Calculated properties

Fm-3m Rb2S(110) on Pnma LaCrO3(001); r2SCAN+rVV10; separation work 0.73 J/m²; d_min (film–substrate) 2.70 angstrom; interface dipole potential step ΔV -1.95 eV
cubic ordered Ga0.25Al0.75P (P-43m, No. 215), silicon atom occupying an aluminum lattice site (Si(Al)), growth conditions most conducive to defect formation; r2SCAN with HSE06 band edges; defect formation energy at mid-gap -0.07 eV
MgZnTe2 (P-4m2), Li on Zn's site; DD-RSH-CAM (remark: further charges may be stable); trap level Et − Ev (0/−1) 0.21 eV; trap depth Ec − Et (0/−1) 2.92 eV
CsRbAgBi (Amm2); optB88-vdW; electron effective mass 0.18 m_e
monoclinic TiPd2Ag4 (C2/m, No. 12), ε_[010] = -0.5%, uniaxial; EAM (force field) (remark: doubtful: it relaxed to a cell whose proportions differ from the given one's by over 8%); E_strain 0.061 meV per atom; tension-positive uniaxial stress -0.234 GPa
SrIrIn6 (P4/mmm); DFT-r2SCAN; λ_dip (reflectance) 720 nm; reflectance at the dip 48 %
orthorhombic Ag5GaAl2 (Immm, No. 71); DFT-r2SCAN; CIE 1976 lightness 91; CIELAB red-green coordinate a* -2; b* (CIELAB color) 0.00; CIELAB chroma C* 2
film of AgAlS2(110) (I-42d) on MgSiAs2(110) (I-42d); r2SCAN+rVV10 (remark: not checked against measurements); hole barrier from the film into the substrate -0.92 eV; electron barrier from the substrate into the film 0.15 eV
PbNb3S6 (P63/mcm); DFT-r2SCAN; bulk modulus B 68 GPa
monoclinic HfO2, neutral oxygen vacancy defect (Vac(O)) (on the site with bonds of Hf 2.04, Hf 2.05, Hf 2.14 Å), q = 0; RPA+ on HSE06's orbitals (remark: this method missed its lab check); energy of formation taking half the total energy of an isolated O2 molecule as the reference 6.94 eV
monoclinic ordered Ge0.5Si1.5C3 (Cm, No. 8), at 10 gigapascals; DFT-r2SCAN; cell volume per atom 9.4 Å^3/atom
Al4SiO8 (C2/m); r2SCAN shifted to the HSE06 gap; refractive index at 589 nm in a direction 59° from the a axis 1.66; refractive index (589 nm, 24° from c) 1.68; RI at 589 nm (along b) 1.70; vs measured: Al4SiO8 (2:1 mullite, Pbam): refractive index 1.66 (approximate average index)
orthorhombic SnO (Pca21, No. 29); r2SCAN+rVV10 and r2SCAN; peak electromechanical coupling k² of the shear thickness mode 7.9 %; maximum clamped-film piezoelectric constant e31,f 0.46 C/m²; (e31,f²/ε)_max 1.9 GPa
hexagonal Ac3NpO6Cl3 (P63/m, No. 176); DFT-r2SCAN; density of states effective mass for electrons 4.2 m_e; conduction band effective density of states Nc at 300 K 2.2e+20 cm^-3; CB1–CB2 separation within the CBM spin channel 0.22 eV; hole effective mass 12 m_e; density-of-states mass md* for holes 9.4 m_e; effective density of states at the valence band edge at 300 K 7.2e+20 cm^-3
rhombohedral Sr3Pd2Ag7 (R-3m, No. 166); DFT-r2SCAN; CIE 1976 lightness 79; CIELAB red-green coordinate a* 8; b* (CIELAB color) 5; CIELAB chroma C* 10
orthorhombic Ca2GeS4 (Pnma, No. 62); r2SCAN+rVV10; wavenumber shift per unit pressure of the highest-lying mode 7.0 cm-1/GPa; mode gamma of the highest-energy phonon 0.77; minimum mode Grüneisen parameter for frequencies at or above 50 cm-1 -1.9; B 45 GPa
L12 Cu3Ag, neutral copper vacancy defect (Vac(Cu)), copper chemical potential at its upper limit; DFT-r2SCAN; unrelaxed E_form 0.87 eV; net magnetic moment change Δμ 0.0 μ_B
monoclinic TlBa2(OH)7 (C2/c, No. 15); DFT-r2SCAN; average Tl vibrational frequency ωav 101 cm⁻¹; average Ba vibrational frequency ωav 94 cm⁻¹; average O vibrational frequency ωav 325 cm⁻¹; average H vibrational frequency ωav 1625 cm⁻¹
tetragonal Ta10Au (I4/mmm, No. 139); DFT-r2SCAN; magnetic moment per atom 0.00 μB/atom
tetragonal YSc2Ru2 (P4/mbm, No. 127); DFT-r2SCAN; volume-normalized absorption cross section of a small nanosphere in water (400–700 nm) 12 μm²/μm³; volume-normalized absorption cross section of a small nanosphere in water (700–1350 nm) 3.9 μm²/μm³
triclinic Tm2Cu(SO4)2(TeO3)2 (P-1, No. 2), temp. 300 K; DFT-r2SCAN; heat-carrier mean free path (median) 18 nm; median vg of heat-carrying phonons 2.3 km s⁻¹; τ_median of heat-conducting phonons 6.8 ps
tetragonal NiPt (P4/nmm, No. 129); DFT-r2SCAN; magnetic moment per atom 0.52 μB/atom; vs measured: NiPt (disordered, Fm-3m): saturation moment per atom 0.25 μB (disordered, vibrating sample magnetometer)
hexagonal YAlCO (P63mc, No. 186), temp. 600 K; DFT-r2SCAN; cubic force at classical thermal amplitudes (% of harmonic) 20; percentage share of four-phonon interactions in the scattering of heat-conducting phonons 6; coherence contribution to lattice thermal conductivity in percent 3
GdRu2B2 (Fddd); DFT-r2SCAN; Gd 5d orbital occupancy per atom 1.8; occupied Gd 5d band centre relative to EF -2.69 eV; Gd 4f orbital occupancy per atom 7.1; occupied Gd 4f band centre relative to EF -4.99 eV; Ru 4d orbital occupancy per atom 7.2; occupied Ru 4d band centre relative to EF -2.69 eV